Simulation summary

BaIn2CrF8 (P-1) | HSE | maximum absolute site-projected moment within Cr spheres 3.06 μ_B
Ba<sub>2</sub>CaIr (Immm, orthorhombic) | r2SCAN+rVV10 | ⟨q<sub>Bader</sub>⟩(Ba) 0.88 e | ⟨q<sub>Bader</sub>⟩(Ca) 0.66 e | ⟨q<sub>Bader</sub>⟩(Ir) -2.42 e
Al<sub>3</sub>NTe<sub>3</sub> (C222<sub>1</sub>, orthorhombic) | r2SCAN+rVV10 | theoretical density 4.31 g/cm3 | energy above the convex hull of competing phases 162 meV per atom | cohesive energy 4.06 eV/atom | density of states at the Fermi energy 0.08 per eV per atom
ScCu<sub>4</sub>In (F-43m, cubic), neutral copper-site vacancy, in the copper-rich limit | r²SCAN | energy of formation 1.3 eV
ZrIrSi (Pnma, orthorhombic) | PBEsol with spin–orbit coupling | superconducting gap Δ 0.34 meV | relative width of the superconducting gap distribution 28 % | London magnetic penetration depth 91 nm | ξ 110 nm | phonon-enhanced Sommerfeld coefficient 6.5 mJ/(K² mol of formula units) | density of states at the Fermi level for both spins 0.59 per eV per atom
MgAl2Si2 (P-3m1) | r²SCAN | √⟨v_F²⟩ 4.31 10⁵ m/s | a-axis plasma frequency 1.78 eV | plasma frequency along the b axis 1.78 eV | plasma frequency for light polarized along c 1.94 eV
LiSbSiO<sub>5</sub> (C2/c, monoclinic) | r2SCAN shifted to the HSE06 gap | RI at 589 nm (vibration direction 56° from a) 1.70 | refractive index n for 589 nm light polarised at 28° to the c axis 1.70 | n<sub>b</sub>(589 nm) 1.72
BaRh<sub>2</sub>B<sub>2</sub> (I4/mmm, tetragonal) | r²SCAN | color coordinate L* 68 | CIELAB red-green coordinate a* -3 | b* 2 | CIELAB chroma 4
(110) Hf<sub>3</sub>ZrPd<sub>2</sub> surface (P4mm, tetragonal), d<sub>slab</sub> = 9.3 Å | rev-vdW-DF2 (remark: doubtful: it includes the strain energy of another functional's geometry) | specific surface energy 2.0 J/m2
EuGe<sub>2</sub>VO<sub>7</sub> (C2, monoclinic) | r2SCAN+U | per-atom electron population of the occupied Eu(5d) states 1.0 | band center ε_5d − E<sub>F</sub> of occupied Eu states -4.65 eV | per-atom electron population of the occupied Eu(4f) states 6.4 | band center ε_4f − E<sub>F</sub> of occupied Eu states -0.88 eV | per-atom electron population of the occupied Ge(4s) states 0.5 | band center ε_4s − E<sub>F</sub> of occupied Ge states -8.99 eV
olivine NaYGeO<sub>4</sub> | r²SCAN | C44 44.6 GPa | C55 52.1 GPa | C66 49.8 GPa
CdGa<sub>4</sub>As<sub>4</sub>S (R3m, rhombohedral) | r²SCAN | average volume per atom 23 Å^3/atom
Ca<sub>2</sub>Ga<sub>6</sub>Al (P-3m1, trigonal) | r²SCAN | per-atom electron population of the occupied Ga(4s) states 1.2 | band center ε_4s − E<sub>F</sub> of occupied Ga states -6.19 eV | per-atom electron population of the occupied Ga(4p) states 2.3 | band center ε_4p − E<sub>F</sub> of occupied Ga states -3.37 eV | per-atom electron population of the occupied Al(3p) states 2.3 | band center ε_3p − E<sub>F</sub> of occupied Al states -3.68 eV
Na<sub>2</sub>MgBr<sub>2</sub>Cl<sub>2</sub> (I4/mmm, tetragonal) | HSE06+BSE | binding energy of the lowest Q = 0 exciton 0.636 eV | first bright exciton energy E<sub>X</sub> 4.541 eV | n<sub>BSE</sub>(589 nm) 1.852
CaLaMgAg (P4mm, tetragonal) | r²SCAN | real part of the relative permittivity at 633 nm -6.4 | imaginary part of the dielectric constant at a wavelength of 633 nm 11
V6AuSn (Pm-3) | r²SCAN | ⟨q<sub>Bader</sub>⟩(V) 0.54 e | ⟨q<sub>Bader</sub>⟩(Au) -1.97 e | ⟨q<sub>Bader</sub>⟩(Sn) -1.30 e
D022 VPt<sub>3</sub> (I4/mmm, tetragonal) | r2SCAN+rVV10 | crystal cohesive energy 6.34 eV/atom
BaSrHfZrO<sub>6</sub> (P2<sub>1</sub>, monoclinic), free carriers (electrons) | r2SCAN with spin–orbit coupling | (PF/τ)_max (300 K, abs(S) ≥ 100 μV/K) 9.1 ×10¹⁰ W/(m K² s)
InAlPSb (P-4m2, tetragonal) | WC | E<sub>f</sub> -0.2 eV/atom
UCs2I4Br2 (P-1) | r2SCAN+U | average atomic basin volume of cesium from Bader analysis 42.5 Å^3 | average atomic basin volume of uranium from Bader analysis 21.2 Å^3 | average atomic basin volume of iodine from Bader analysis 54.0 Å^3 | average atomic basin volume of bromine from Bader analysis 42.6 Å^3
CaCdPH (P6<sub>3</sub>mc, hexagonal) | SevenNet-l3i5 (machine-learned potential) | E<sub>f</sub> -0.5 eV/atom
La<sub>2</sub>YPd<sub>4</sub>Sn<sub>3</sub> (P-4m2, tetragonal) | r²SCAN | La 5d projected DOS at the Fermi level (states/eV per La atom) 1.15 | La 4f projected DOS at the Fermi level (states/eV per La atom) 0.10 | Y 4d projected DOS at the Fermi level (states/eV per Y atom) 0.85 | Pd 4d projected DOS at the Fermi level (states/eV per Pd atom) 0.30 | Sn 5s projected DOS at the Fermi level (states/eV per Sn atom) 0.029 | Sn 5p projected DOS at the Fermi level (states/eV per Sn atom) 0.69
URh2Na3S6 (C2/m) | r²SCAN | magnitude of the U spin magnetic moment with spin-orbit coupling 1.82 μ_B
Sr<sub>2</sub>Pd<sub>4</sub>AlGe<sub>3</sub> (P-4m2, tetragonal) | r²SCAN | E<sub>f</sub> -0.7 eV/atom
La<sub>2</sub>MnZrS<sub>6</sub> (P2<sub>1</sub>/c, monoclinic), at a temperature of 300 K | r²SCAN | median free path of the heat carriers 24 nm | v<sub>median</sub> of heat-carrying phonons 2.3 km s⁻¹ | median lifetime of heat-carrying phonons 7.8 ps
PdAuIn<sub>4</sub> (P4/mmm, tetragonal), neutral boron in an interstitial position, 24 atoms per supercell | r2SCAN+D3(BJ)-ATM | mean density of states in a window of roughly ±0.4 eV centred on E<sub>F</sub> 0.304 states/eV per atom
Ba<sub>3</sub>Sr<sub>3</sub>Ca (P6<sub>3</sub>/m, hexagonal) | r²SCAN | intraband plasma frequency 0.78 eV | root mean square (RMS) electron velocity on the Fermi surface 2.02 ×10⁵ m/s | ρ<sub>0λ</sub> product 183 ×10⁻¹⁶ Ω m² | minimum plasma frequency 0.56 eV | maximum plasma frequency 1.09 eV | ρλ product along the best axis 97.5 ×10⁻¹⁶ Ω m²
BaSrIrO4 (I4mm) | HSE | maximum absolute site-projected moment within Ir spheres 0.48 μ_B | maximum absolute site-projected moment within O spheres 0.16 μ_B
Y<sub>2</sub>WMoGe<sub>2</sub>C (Cm, monoclinic), under uniaxial strain of -1.5% in the [001] direction | MGGAC (remark: doubtful: the average over energy may be far from the value at the Fermi level itself, and can even change the other way) | mean density of states in a window of roughly ±0.2 eV centred on E<sub>F</sub> 0.258 states/eV per atom
CaB<sub>2</sub>S<sub>4</sub> (R-3, rhombohedral) | r²SCAN | electric field gradient V<sub>zz</sub> at B 2.53 ×10²¹ V/m² | EFG asymmetry parameter η at the B site 0.22 | magnitude of e²qQ/h at the B site 2.48 MHz | frequency of the uppermost B NQR line 1.25 MHz
HfO<sub>2</sub>(111) [Fm-3m]/CaCrO<sub>4</sub>(100) [I4<sub>1</sub>/amd] interface | r2SCAN+rVV10 | ideal work of separation 1.01 J/m2 | smallest cross-interface atomic separation 2.14 angstrom | potential step due to the interface dipole 0.08 eV
Ga2Te (P41212) | r2SCANh | calculated minimum direct band gap 1.15 eV | theoretical density 5.04 g/cm3